Calculated properties

Q: What does SOGGA give for Tl3Sb2AsTe6 (C2/m)?
A: The energy of mixing ΔE_mix (reference states: TlAsTe2 and TlSbTe2, both in space group R-3m) is 4.217 meV per atom.